formula & symmetry & theory & remark & result \\
\hline
MgCu2SiS4 & Pmn21 & DFT (LDA) & - & unit cell volume 287.1 Å³; number of formula units Z 2 \\
Rh7Ag2In8 & I4/mmm & DFT-r2SCAN & - & volume of the conventional unit cell (Z = 2) 574.3 Å³ \\
SnGeCO & P3m1 & PBE+D3(BJ) & doubtful & unit cell volume (4 atoms) 59.20 Å³ \\
Cu2InGaSe4 & I-4 & DFT-r2SCAN & - & cell volume V 370.7 Å³; number of atoms in the cell 16 \\
AgCuSn8 & C222 & DFT-PBEsol & - & unit cell volume (Z = 2) 483.0 Å³; volume per atom 24.15 Å³ \\
HfNb3Cr8 & P3m1 & DFT-r2SCAN & - & conventional cell volume (12 atoms) 168.4 Å³ \\
Cs2PbClF6 & Fm-3m & DFT-r2SCAN & - & volume of the conventional unit cell (40 atoms) 906.5 Å³ \\
Ti4W & I4/m & optB88-vdW & - & unit cell volume (Z = 2) 168.0 Å³ \\
Sn2HfSiO6 & R3 & rev-vdW-DF2 & - & unit cell volume (hexagonal axes) 464.7 Å³; number of formula units Z 3 \\
Tl2HgSiSe4 & I-42m & PET-OMat-S (machine-learned potential) & - & volume of the conventional unit cell 460.6 Å³; number of atoms in the cell 16 \\
Sn2WMoS8 & P3m1 & r2SCAN+D3(BJ) & - & volume of the unit cell 241.4 Å³; number of formula units Z 1; volume per atom 20.11 Å³ \\
K4Na5Li3Bi4 & P-43m & DFT-PBE & - & cell volume 468.0 Å³; number of atoms in the cell 16 \\
IrSeBr & F-43m & r2SCAN+rVV10 & - & conventional cell volume (48 atoms) 1161 Å³ \\
SrPdF4 & I4/mcm & DFT-r2SCAN & - & unit cell volume 362.4 Å³; number of atoms in the cell 24 \\
GdNiSi2 & Cmcm & DFT-r2SCAN & - & unit cell volume 262.1 Å³; number of atoms in the cell 16 \\
Mo2Ti2Si3Ge & Pm & PET-OMat-S (machine-learned potential) & - & volume of the unit cell (8 atoms) 122.4 Å³ \\